Calculated properties

With r²SCAN, we obtain for BaCuSn₂S₄ (Cmcm) a density of states at the Fermi level of 0.28 per eV per atom.
With PBEsol, we obtain for IrNi₆Cu₅ (Immm) a volumetric mass density of 10.77 g/cm^3, an average distance from each atom to its closest neighbor of 2.476 Å, a lattice parameter a of 3.533 Å, a lattice parameter b of 7.075 Å, a cell parameter along the c axis of 10.63 Å and an average distance from the Ir site to its 12 nearest neighbors of 2.513 Å.